Calculated properties

formula, space group, system, functional, remark, result, experimental value
Li4NiO6Rh, C2, -, HSE06, -, size of the largest magnetic moment inside any rhodium atomic sphere 0.56 μ_B; size of the largest magnetic moment inside any oxygen atomic sphere 0.12 μ_B, -
BC4CuN4, P-43m, +2% (110) biaxial strain, B3LYP, "doubtful: the step to a band edge, which was taken from another method's bands, may not hold here", calculated smallest direct gap 5.194 eV, -
CrCu2, I4/mmm, -, BLYP, -, magnetization M 0.0 Bohr magnetons per atom, -
S5SeTa2W, Cm, "isolated sheet, layer number N = 1", HSE06+D3(BJ), -, average DOS within approximately ±0.2 eV of the Fermi level 0.441 states/eV per atom, -
B6Hf2Nb, P6/mmm, -, SCAN, -, average DOS within approximately ±0.2 eV of the Fermi level 0.197 states/eV per atom, -
Na2C6O4Br2·4H2O, P-1, conduction electrons, HSE06+SOC, "The electrons are so heavy that they may hop rather than move in bands, which the calculation assumes", Seebeck coefficient α for a doping density of 1e+18/cm³ at room temperature -699 μV/K; Seebeck coefficient α for a doping density of 1e+19/cm³ at room temperature -500 μV/K; Seebeck coefficient α for a doping density of 1e+20/cm³ at room temperature -301 μV/K; Seebeck coefficient α for a doping density of 1e+21/cm³ at room temperature -95 μV/K, -
Y8In2Ga, C2/m, -, r²SCAN, -, average volume of yttrium atoms by Bader partitioning 23.4 Å^3; average volume of indium atoms by Bader partitioning 44.6 Å^3; average volume of gallium atoms by Bader partitioning 41.6 Å^3, -
DyKMnSe3, Cmcm, -, r2SCAN+rVV10, -, centroid of the occupied Se 4p PDOS (E_VBM = 0) -2.06 eV, -
CsGdHgTe3, Cmcm, -, HSE06, -, calculated band gap E_g 1.8 eV, -
AgHgY2, Fm-3m, -, r²SCAN, -, ħω_p 4.38 eV; √⟨v_F²⟩ 4.87 ×10⁵ m/s; λ × ρ_0 13.7 ×10⁻¹⁶ Ω m², -
OSiTi4, P2/m, -, r²SCAN, -, formation enthalpy -1.0 eV atom⁻¹, -
amorphous B40Si37Al23 oxide, -, -, r2SCAN+rVV10, a learned potential made the glass, density 2.228 g/cm^3; Young's modulus 56.027 GPa; average cation coordination number 3.640; average bond length 1.573 Å; formation energy E_f -2.824 eV atom⁻¹, -
Ag2CeCl8K, P-1, -, r2SCAN+rVV10, -, magnetization M 0.0 Bohr magnetons per atom, -
MgAl2O4, Imma, -, r²SCAN, -, energy above the hull (EAH) 39 meV per atom; crystal binding energy relative to isolated atoms 6.11 eV atom⁻¹; density 3.64 g/cm^3, "MgAl2O4 (Fd-3m): cohesive energy = 6.101 eV per atom; MgAl2O4 (spinel): density = 3.6 g/cm³ (polycrystal, true density of electrofused product, pores excluded)"
CrNiAl2, P4/mmm, -, r²SCAN, -, ħω_p 3.26 eV; √⟨v_F²⟩ 3.48 ×10⁵ m/s; λ × ρ_0 18.7 ×10⁻¹⁶ Ω m²; minimum unscreened plasma frequency 3.04 eV; largest principal plasma frequency 3.36 eV; resistivity–mean free path product along the best axis 18.5 ×10⁻¹⁶ Ω m², -
C18La11Mn3(11-20), R-3, "outermost layer half a plane of La, subsurface 3 C, from the bulk band edges", HSE06, -, surface ionisation energy 2.4 eV, -